Crystal	Space group	Method	Remark	net moment m per formula unit [μ_B]
Sr2ZrIrO6	C2/m	AM05	-	0.45
N2 Ta1 V1	P4/mmm, tetragonal	DFT-PBEsol	another spin order may be lower	0.67
As2 Cs1 Ir3 Ru1 Si2 Sr1	Pmm2, orthorhombic	DFT-r2SCAN	-	0.00
Co3 Fe3 Pt2	Pmm2, orthorhombic	SOGGA	another spin order may be lower	13.4
C4 Ti4 W1	I4/m, tetragonal	DFT-PBEsol	-	0.00
LaGe	Cmcm	DFT-r2SCAN	-	0.00
Al8 C1 N4 O4	P3, trigonal	DFT-r2SCAN	-	0.00
Ca2 Cd3 Sb6 Sr4	Pm, monoclinic	r2SCAN+rVV10	-	0.00
Al16 Ni2 Pd5 Sc6	I4/mmm, tetragonal	DFT-r2SCAN	the magnetic order is undecided	2.95
Li2 S4 W1	P-42m, tetragonal	vdW-DF-cx	-	0.00
Fe2IrAu	C2/m	MS-B86bl	another spin order may be lower	6.92
Au1 Mn1 Pt6	Fm-3m, cubic	SCAN+rVV10	not the ground state	5.09
Ba1 Cu1 O2	Cmcm, orthorhombic	r2SCAN+U	-	0.00
TlF-I	-	DFT-r2SCAN	-	0.00
SrLu7Nb8C16	P-1	DFT-r2SCAN	-	0.00
Br2 Mn1	P-3m1, trigonal	r2SCAN+U	-	0.00
P1 Pt2 Zn1	Pmn2_1, orthorhombic	DFT-r2SCAN	-	0.00
Ba2Ag3Hg2	Cmcm	DFT-r2SCAN	-	0.00
Cl6 Tl2 W1	P4/mnc, tetragonal	r2SCAN+U+rVV10	-	0.00
YV5Co3	P3m1	DFT-r2SCAN	the magnetic order is undecided	0.67
S3 Y2	R-3c, rhombohedral	DFT-r2SCAN	-	0.00
CeCuAl3	Fmm2	HISS	another spin order may be lower	1.03
Al1 Cu5 Si1	P2_1/m, monoclinic	DFT-r2SCAN	-	0.00
Bi1 I1 Mn1 Se2	C2/m, monoclinic	DFT (LDA)	other calculations of this phase find no net moment	5.0